Computed values

AuCrO$_2$ [R$\bar{3}$m] / r2SCAN+U / mean Bader basin volume (Au): 19.0 Å³ / mean Bader basin volume (Cr): 7.8 Å³ / mean Bader basin volume (O): 10.7 Å³